TiMo3S5Te3 (P3m1) was studied in HSE06+D3(BJ), where its conventional cell volume equals 228.9 Å³ and its number of atoms in the cell equals 12.
Within hybrid DFT (HSE06), Zn3SSe2 (P31m) is found to have a volume of the unit cell of 264.9 Å³ and a number of formula units Z of 2.
Li2InGaO4 (I-4) was studied in DFT-PBEsol, where its cell volume V equals 188.5 Å³, its number of formula units Z equals 2 and its volume per atom equals 11.78 Å³.
tetragonal TlS (I4/mcm) was studied in DFT (LDA), where its volume of the unit cell (16 atoms) equals 385.9 Å³.